Simulation summary

* TlCu3Se2 [C2/m]: PET-MAD-S 1.6 (machine-learned potential) volume of the unit cell 471.7 Å³, number of atoms in the cell 24
* Pb2In2LaK [I4/mmm]: r2SCAN+rVV10 volume of the unit cell 708.7 Å³, number of atoms in the cell 24, volume per atom 29.53 Å³
* PdY [Pm-3m]: GGA-PBE volume of the unit cell 43.50 Å³, number of formula units Z 1, volume per atom 21.75 Å³
* InLaO [P4/nmm]: r2SCAN+D4 volume of the unit cell (Z = 2) 142.2 Å³, volume per atom 23.69 Å³